Computed values

Formula, Symmetry, Case, Functional, Remark, Hole mass (harmonic mean over directions) [m_e]
InSc2YN4, Cm, -, SOGGA11, -, 0.675
Zn4MgSe4Te, R3m, lattice fixed to that of CdZn4Se4Te, DFT (PBEsol), doubtful: the gap is so narrow that the bands may be inverted, 0.332
Bi2Au3Rb2Cs, R-3m, -, PBEsol+D3, -, 0.361
Sn2CdMgO6, R3, -, vdW-DF-cx, -, 2.149